Computed values

* HgGa2SiP4 (#82): DFT-HSE06 unit cell volume 332.0 Å³, number of atoms in the cell 16, volume per atom 20.75 Å³
* K3Ag3Bi2 (#166): r²SCAN+D3(BJ) unit cell volume (hexagonal axes, Z = 3) 741.1 Å³, volume per atom 30.88 Å³